Simulation summary

With r²SCAN, we obtain for In2 Pd2 Y1 (space group P21/m, no. 11) a resistivity times mean free path along worst axis of 44.6 ×10⁻¹⁶ Ω m².
Calculations on Cu11 Ga1 La1 (space group C2/m, no. 12) with r²SCAN yield a resistivity times mean free path along worst axis of 20.6 ×10⁻¹⁶ Ω m².
With r²SCAN, we obtain for Co1 La1 Mg2 (space group Cmcm, no. 63) a resistivity times mean free path along worst axis of 51.6 ×10⁻¹⁶ Ω m².
With r²SCAN, we obtain for La2 Li1 Pt4 Si3 (space group P-4m2, no. 115) a resistivity times mean free path along worst axis of 42.5 ×10⁻¹⁶ Ω m².
Calculations on Al3 Ti3 V2 (space group Immm, no. 71) with r²SCAN yield a resistivity times mean free path along worst axis of 75.5 ×10⁻¹⁶ Ω m².
With r²SCAN, we obtain for Hf4Bi2SbAs (space group P-3m1) a resistivity times mean free path along worst axis of 56.1 ×10⁻¹⁶ Ω m².
Calculations on Au4 La1 Pd1 (space group P-6m2, no. 187) with r²SCAN yield a resistivity times mean free path along worst axis of 20.5 ×10⁻¹⁶ Ω m².
With r²SCAN, we obtain for Ba3 O9 Pa1 Pb2 (space group P-3m1, no. 164) a resistivity times mean free path along worst axis of 312 ×10⁻¹⁶ Ω m².